Computed values

* Cu3BaSi (R3m): HSE06 heat of formation -0.1 eV per atom